First-principles data

According to vdW-DF-cx, α-CuN₃ has a unit-cell volume (32 atoms) of 373.4 Å³.
At the PET-OMat-S (machine-learned potential) level, AgIn (space group R-3m) shows a unit cell volume (hexagonal axes) of 128.6 Å³, a number of formula units Z of 3 and a volume per atom of 21.44 Å³.
According to PET-OMat-S (machine-learned potential), Al₆P₅As (space group #25) has a unit-cell volume (Z = 1) of 255.5 Å³ and a volume per atom of 21.30 Å³.
At the PBE level, NaLaTi₂O₆ (space group #123) shows a unit cell volume of 119.5 Å³ and a number of formula units Z of 1.
According to HSE06, Li₂CdSiS₂Se₂ (space group #42) has a unit cell volume (32 atoms) of 709.2 Å³.
According to r2SCAN, Sc5Pd2H6 (space group I4/mmm) has a unit cell volume (Z = 2) of 304.2 Å³.
According to r2SCAN, Lu₁₅Co₁₉Ni₁₄ (space group #160) has a volume of the unit cell (hexagonal axes, Z = 3) of 2076 Å³.
At the r²SCAN+rVV10 level, RbKO (space group #216) shows a unit-cell volume of 276.7 Å³ and a number of atoms in the cell of 12.
According to r2SCAN, LiNiPdGe (space group #62) has a unit cell volume of 199.0 Å³, a number of formula units Z of 4 and a volume per atom of 12.44 Å³.
According to PBEsol, CsPbI₃ (space group #140) has a unit cell volume (20 atoms) of 941.3 Å³.
At the r2SCAN level, InGa₂AsSb₂ (space group #119) shows a cell volume (Z = 2) of 344.9 Å³.
According to rVV10, BiSbSeTe2 (space group P2/m) has a cell volume (Z = 2) of 331.4 Å³.
According to PET-OMat-S (machine-learned potential), CuZn₂Al (space group #119) has a unit cell volume (Z = 2) of 113.6 Å³ and a volume per atom of 14.21 Å³.
According to PBE, LiCaAlAs₂ (space group #47) has a unit-cell volume (Z = 1) of 134.6 Å³.
At the r2SCAN level, CeCr₄S₈ (space group #166) shows a unit cell volume (hexagonal axes, 39 atoms) of 788.2 Å³.
According to PBE, Ge₅C₃ (space group #215) has a unit-cell volume of 118.4 Å³, a number of formula units Z of 1 and a volume per atom of 14.80 Å³.